First-principles data

hexagonal LaSF (No. 194); r2SCAN; energy separation ΔE to the next valence band: 0.14 eV
2H-WSe2 (No. 194), T = 300 K; r2SCAN+rVV10; phonon frequency at which cumulative κ_lat reaches 50% of the total: 68 cm^-1; phonon frequency at which cumulative κ_lat reaches 90% of the total: 109 cm^-1
monoclinic TeSe3O9 (No. 9); diffusion Monte Carlo on cohesion (with LDA's fixed nodes); E_coh (DMC): 3.20 eV per atom
Ca5Al2Sn5 (C2/m); r2SCAN; calculated band gap: 0.00 eV
monoclinic Sn(NH2)2F2 (No. 12), T = 300 K; r2SCAN+rVV10; median heat-carrier speed in the most thermally conductive direction: 4.6 km/s; median relaxation time of heat-carrying phonons along the highest-κ direction: 5.0 ps
rhombohedral Sr3Ir2O9 (No. 167); r2SCAN with spin–orbit coupling; MCA constant: 19.0 MJ/m³
Sb2OSe2 (C2/m); rVV10 (remark: doubtful); direction-averaged hole mass mh (harmonic mean): 0.618 m0
V5Ge3 (I4/mcm), (100) surface, ending in V over Ge; r2SCAN; mean in-plane tensile surface stress: 1.3 N/m
cubic NbRuAs (No. 216); r2SCAN shifted to the HSE06 gap; static refractive index n(0): 4.21; optical dielectric constant: 17.7; 589 nm refractive index: 5.22; direct absorption onset at α = 1 μm⁻¹: 2.45 eV; calculated absorption onset energy minus bandgap: 1.42 eV; direct absorption onset at α = 10 μm⁻¹: 2.48 eV
orthorhombic CaSiN2 (No. 33); r2SCAN shifted to the HSE06 gap; static refractive index n(0): 2.06; optical dielectric constant: 4.23; 589 nm refractive index: 2.10; Δn(λ → ∞): 0.020; birefringence value (Δn) at λ = 589 nm: 0.023; Abbe coefficient: 33
cubic CaLa3N4 (No. 221); r2SCAN with spin–orbit coupling; spin contribution to the magnetization: 0.07 T
orthorhombic CsAg2PSe4 (No. 23); HSE06; calculated band gap: 1.63 eV
Ag2GeTeO6 (R3); HSE06; calculated band gap: 2.00 eV
tetragonal CaCd(SO4)2 (No. 119); HSE06; calculated band gap: 6.04 eV
Al(110) [Fm-3m]/Sr2PdO3(001) [Immm] stack; r2SCAN+rVV10; shortest nearest-neighbor distance across the interface: 1.80 Å; dipole potential step across the interface: 2.05 eV
trigonal ordered Hf0.5Zr1.5In (No. 164); r2SCAN-L; E_form: -0.24 eV per atom